First-principles data

According to PBEsol on HSE06 bands, electrons in Zn4Se3S (P-43m) has a DOS effective mass including valley degeneracy at 300 K of 0.15 m_0, an effective density of states (300 K) of 0.15 ×10¹⁹ per cm³, a modelled thermoelectric power at 1 × 10¹⁸ carriers/cm³ and 300 K of -220 uV/K, a PF_max (model, 300 K) of 4.9 μW/(cm K²), a high-frequency dielectric constant of 5.80 and an εs of 9.0.